Simulation summary

Q: What does r2SCAN+U give for Mn2CrO4 (C2/c)?
A: The mean on site force constant (Mn) is 241 N/m, the mean on site force constant (Cr) is 350 N/m and the mean on site force constant (O) is 211 N/m.

Q: What does r2SCAN+U+rVV10 give for CrI2 (C2/m)?
A: The energy above hull is 0.0 meV/atom, the density is 5.02 g/cm³ and the formation energy with spin-orbit coupling is -0.553 eV/atom.
Experimentally, it has a density of 5.196 g/cm³ (monoclinic) and a formation enthalpy of -158.2 kJ/mol (monoclinic, 298 K).